First-principles data

B2 TiCo (Pm3̄m, no. 221); DFT-r2SCAN; unit cell volume (2 atoms): 26.68 Å³; volume per atom: 13.34 Å³
Cu2GeTe3 (Imm2); DFT-PBEsol; unit cell volume: 314.0 Å³; number of atoms in the cell: 12
zinc-blende ZnS; CHGNet 0.3.0 (machine-learned potential); cell volume: 161.7 Å³; number of atoms in the cell: 8; volume per atom: 20.21 Å³
Fe3 V3 W2 Zr4 (R3̄m, no. 166); DFT-PBEsol; unit-cell volume (hexagonal axes): 1121 Å³; number of atoms in the cell: 72; volume per atom: 15.56 Å³
SbPO2F6 (P-1); r2SCAN+rVV10; unit cell volume (20 atoms): 271.4 Å³
Ag4 Ba2 Pb1 Sn3 (P4̄m2, no. 115); DFT-r2SCAN; conventional cell volume (Z = 1): 273.6 Å³; volume per atom: 27.36 Å³
Al1 Bi1 O3 (R3̄c, no. 167); SevenNet-l3i5 (machine-learned potential); volume of the unit cell (hexagonal axes, 30 atoms): 330.7 Å³; volume per atom: 11.02 Å³
GaAl4BAs6 (Cm); PET-OMat-S+D3(BJ) (machine-learned potential); conventional cell volume (24 atoms): 508.1 Å³
RbHS (rubidium hydrosulfide) (P2₁/m, no. 11); PBEsol+D3; unit-cell volume: 149.8 Å³; number of formula units Z: 2; volume per atom: 24.97 Å³
Fe1 O6 Si2 Sr1 (C2/c, no. 15); r2SCAN+U; unit cell volume: 473.6 Å³; number of atoms in the cell: 40
La1 Mo1 O5 (P1̄, no. 2); DFT-r2SCAN; volume of the conventional unit cell: 367.9 Å³; number of atoms in the cell: 28
BeAl₂O₄ (beryllium aluminate) (I4̄2d, no. 122); DFT-r2SCAN; volume of the conventional unit cell (Z = 4): 261.2 Å³; volume per atom: 9.330 Å³
P2 S8 Zn3 (P4̄n2, no. 118); r2SCAN0; cell volume (Z = 2): 557.7 Å³; volume per atom: 21.45 Å³
SrO₂ (strontium peroxide) (I4/mmm, no. 139); DFT-PBEsol; cell volume: 82.33 Å³; number of formula units Z: 2
Ba3 S2 (Fddd, no. 70); r2SCAN+rVV10; unit cell volume (80 atoms): 3143 Å³
SiO2 (P6422); DFT-r2SCAN; cell volume V: 123.0 Å³; number of atoms in the cell: 9